First-principles data

enstatite (MgSiO₃), neutral point defect Vac_Si, Si-rich growth conditions, 8c site at fractional coordinates (0.05, 0.73, 0.66) by r²SCAN => total magnetic moment change ΔM 0.0 μB
chalcopyrite CdGeAs2 (space group I-42d), neutral Ge vacancy, Ge-rich by r²SCAN+rVV10 (remark: ends as As on Ge's site beside a vacancy of As) => total magnetic moment change ΔM 0.0 μB
foordite (SnNb₂O₆), neutral point defect Vac_Sn, Sn-rich growth conditions by r²SCAN => total magnetic moment change ΔM 0.0 μB
Ruddlesden-Popper Sr2SnO4 (space group I4/mmm), neutral Sr vacancy, Sr-rich by r²SCAN => total magnetic moment change ΔM 0.0 μB
β-K₂CrO₄, neutral point defect Vac_Cr, Cr-rich growth conditions by r²SCAN => total magnetic moment change ΔM 0.0 μB
Ni₅O₄(AsO₄)₂ (space group C2, #5), neutral point defect Vac_O, O-rich growth conditions, 4c site at fractional coordinates (0.09, 0.83, 0.86) by r²SCAN+U => total magnetic moment change ΔM -2 μB
La₄Ti₃O₁₂ (space group R3̄, #148), neutral point defect Vac_Ti, Ti-rich growth conditions, 6c site at fractional coordinates (0, 0, 0.42) by r²SCAN => total magnetic moment change ΔM 0.0 μB
alpha-CaF₂, neutral point defect Vac_Ca, Ca-rich growth conditions by r²SCAN => total magnetic moment change ΔM 0.0 μB
AlMoO₃ (space group P2₁/m, #11), neutral point defect Vac_Al, Al-rich growth conditions by r²SCAN+U => total magnetic moment change ΔM 1 μB
NbV3O8 (space group Cm), neutral Nb vacancy, Nb-rich by r²SCAN+U => total magnetic moment change ΔM 1 μB